Crystal; Space group; Method; Theoretical band gap [eV]
LaAuCu2; Cmcm, #63; BLYP; 0.00
CoTi2Te4; C2/m, #12; optB88-vdW; 0.00
BiAs2ScSe2Te4; Pm; HSE; 0.75
La2Bi2Th5O10; I4/mmm, #139; HSE; 1.04
Ga2Ge2AsTe; P-3m1, #164; G0W0 with spin-orbit coupling; 0.68
LiAgVF6; P312, #149; OFR2; 0.00
antifluorite magnesium methanide; -; B3LYP; 2.12
CuNbF6; Fm-3m, #225; HSE; 1.95